Calculated properties

[rVV10] SnHf₂Se₅Te [Cm, no. 8]: unit-cell volume (18 atoms) = 499.1 Å³, volume per atom = 27.73 Å³
[r2SCAN] Ca7Rh20B14 [Fmmm]: volume of the conventional unit cell (164 atoms) = 2158 Å³
[r²SCAN+rVV10] BeZnSe₂ [P4̄m2, no. 115]: unit cell volume = 78.64 Å³, number of formula units Z = 1, volume per atom = 19.66 Å³
[optB86b-vdW] D0c AlPt₃: unit-cell volume (16 atoms) = 238.1 Å³, volume per atom = 14.88 Å³
[PBEsol] Au₅Ba₂As₃ [P4̄m2, no. 115]: unit cell volume (10 atoms) = 235.4 Å³
[LDA] In₂ZnGeN₄ [I4̄2m, no. 121]: cell volume V = 209.8 Å³, number of formula units Z = 2
[r²SCAN+D3(BJ)] La₂IBr₅ [Cm, no. 8]: unit-cell volume = 526.0 Å³, number of formula units Z = 2
[PBEsol] SnPbTe₂ [P4/mmm, no. 123]: unit cell volume = 129.3 Å³, number of formula units Z = 1
[HSE06] AgKCsSb [P2₁/m, no. 11]: cell volume = 310.0 Å³, number of atoms in the cell = 8, volume per atom = 38.75 Å³
[r2SCAN] Al₈Ca₃Sr [R3m, no. 160]: volume of the unit cell (hexagonal axes) = 784.1 Å³, number of formula units Z = 3
[rVV10] Au [Im-3m]: volume of the unit cell (2 atoms) = 37.39 Å³
[PBE] PdZnAl4 [I422]: unit-cell volume = 195.3 Å³, number of formula units Z = 2
[PBEsol] X2-Y₂SiO₅ [C2/c, no. 15]: unit cell volume (64 atoms) = 847.6 Å³
[PBE] Nb₂TaSiB [Cmcm, no. 63]: unit-cell volume = 299.0 Å³, number of formula units Z = 4
[HSE06] Ta2Ti3NbMo10 [Amm2]: unit cell volume = 506.2 Å³, number of atoms in the cell = 32
[r²SCAN+U] BiFe7(PO4)8 [P1]: unit cell volume (48 atoms) = 741.6 Å³
[MACE-MPA-0+D3(BJ) (machine-learned potential)] Ta₂ScLuSe₈ [Cm, no. 8]: volume of the conventional unit cell = 605.0 Å³, number of formula units Z = 2, volume per atom = 25.21 Å³
[r2SCAN] Al₃In₃P₃Sb₂As [P1, no. 1]: unit cell volume = 624.7 Å³, number of formula units Z = 2
[r2SCAN] Bi₂NiCu₄Ag [Pm, no. 6]: unit cell volume (8 atoms) = 132.3 Å³
[r²SCAN+U] AlMoO3 [P21/m]: cell volume (Z = 2) = 119.2 Å³
[r²SCAN+D4] SiH₂Cl₂ [Cmcm, no. 63]: unit cell volume (Z = 4) = 418.0 Å³
[LDA] In₂Bi₂S [R3̄m, no. 166]: volume of the conventional unit cell (hexagonal axes) = 397.8 Å³, number of atoms in the cell = 15, volume per atom = 26.52 Å³
[PBEsol] CdLi₃Na₃Br₈ [C2/m, no. 12]: unit cell volume (Z = 2) = 739.6 Å³, volume per atom = 24.65 Å³
[r²SCAN+rVV10] Ga₂SeS₅ [P1, no. 1]: volume of the unit cell (8 atoms) = 194.0 Å³